According to r2SCAN meta-GGA, Ba3 O6 Pt1 Zn1 (R-3c, No. 167) has a specific heat cv at 298 K of 0.303 J/(g K).
At the r2SCAN meta-GGA level, Ni4 Rh1 Ti1 (P6/mmm, No. 191) shows an average Bader charge of Ti of 1.51 e, an average Bader charge of Ni of -0.23 e and an average Bader charge of Rh of -0.58 e.